Computed values

LiCuGeS3 (P2_1/m) by r²SCAN+rVV10 => hole DOS effective mass 3.7 mₑ, 300 K effective density of valence-band states NV 1.8e+20 cm^-3, energy separation between the two highest valence bands 0.13 eV
CH3NH3SnBr3 (Pm) by r²SCAN+rVV10 => N 2p electron count per atom (filled states) 3.6, centroid of the occupied N 2p PDOS (E_VBM = 0) -10.26 eV, H 1s electron count per atom (filled states) 0.5, centroid of the occupied H 1s PDOS (E_VBM = 0) -8.15 eV, Sn 5s electron count per atom (filled states) 1.9, centroid of the occupied Sn 5s PDOS (E_VBM = 0) -6.30 eV